Co2GeSi (P21) by r2SCAN+rVV10 -> volume of the conventional unit cell 89.35 Å³, number of formula units Z 2, volume per atom 11.17 Å³
Ga3Ru (#136) by PET-OMat-S+D3(BJ) (machine-learned potential) -> volume of the conventional unit cell (Z = 4) 281.6 Å³
Au2AsPO8 (P-4) by HSE -> cell volume 159.6 Å³, number of formula units Z 1
Ba2GeI6 (#166) by rVV10 -> volume of the conventional unit cell (hexagonal axes) 1228 Å³, number of atoms in the cell 27